| formula | space group | method | remark | result |
|---|---|---|---|---|
| Al3Rh2 | P-3m1 | PET-OMat-S (machine-learned potential) | - | unit cell volume 78.05 Å³; number of formula units Z 1 |
| GaCuIn2 | P4/mmm | PET-OMAD-S (machine-learned potential) | - | unit cell volume 77.60 Å³; number of formula units Z 1 |
| Cu6Sr2P5 | I4/mmm | r2SCAN | - | unit cell volume (26 atoms) 410.3 Å³ |
| Th2AsON | P3m1 | r²SCANh | - | volume of the conventional unit cell 99.35 Å³; number of atoms in the cell 5; volume per atom 19.87 Å³ |
| Cs2GeCl4Br2 | I4/mmm | SCAN | - | cell volume V 569.2 Å³; number of atoms in the cell 18; volume per atom 31.62 Å³ |
| V5MnFe4 | P4/mmm | r2SCAN | doubtful | conventional cell volume (10 atoms) 128.9 Å³ |
| AlNO4 | I-4 | MACE-MPA-0 (machine-learned potential) | - | volume of the conventional unit cell (12 atoms) 136.1 Å³ |
| Sn3CoHf2 | Cmmm | HSE06 | - | conventional cell volume (Z = 2) 276.2 Å³ |
| In2BAs2Sb | I-4m2 | PBEsol | - | volume of the unit cell 294.2 Å³; number of atoms in the cell 12; volume per atom 24.52 Å³ |
| Ir3Gd2Si5 | Ibam | r2SCAN | - | conventional cell volume 666.4 Å³; number of formula units Z 4 |
| CoCeLi | Pnma | r2SCAN | - | unit cell volume (12 atoms) 218.9 Å³; volume per atom 18.24 Å³ |
| AgCu2Br4 | P-42m | GFN1-xTB (tight binding) | - | conventional cell volume 203.5 Å³; number of formula units Z 1; volume per atom 29.07 Å³ |
| Ga4Al2PBi4Sb | P1 | r2SCAN | - | volume of the conventional unit cell 351.0 Å³; number of formula units Z 1 |
| GaCuPd2 | I4/mmm | r2SCAN | - | volume of the unit cell 109.5 Å³; number of formula units Z 2 |
| KBrF2 | P63/mmc | r²SCAN+D3(BJ) | - | volume of the conventional unit cell (Z = 2) 187.1 Å³ |
| In3GaP2As2 | C2 | PET-MAD-S 1.6+D3(BJ) (machine-learned potential) | - | unit cell volume 808.6 Å³; number of formula units Z 4 |